DFT results

A neutral Fe vacancy in beta-FeB [Pnma] (Fe-rich) was studied in DFT-r2SCAN, where its defect formation energy equals 1.79 eV. Within r2SCAN+D3(BJ)-ATM, the neutral Va_Al defect (next to 8 Ru) in Al3 B2 Ru4 [P4/mmm] (36-atom supercell, referenced to the pure elements) (remark: doubtful) is found to have a defect formation energy of 3.78 eV. Within DFT-HSE06, the neutral Va_Cu defect (site 3 of 4) in Ag1 Cu3 In1 [P-1] (30-atom supercell, referenced to the pure elements) (remark: doubtful: it includes the strain energy of another functional's geometry) is found to have a defect formation energy of 0.55 eV. Within DFT-HSE06, a neutral Co vacancy (next to 8 Co, 1 Mo and 3 Ta) in Ta2MoCo9 [P-3m1] (36-atom cell, from the pure elements) (remark: doubtful: it includes the strain energy of another functional's geometry) is found to have a defect formation energy of 1.44 eV.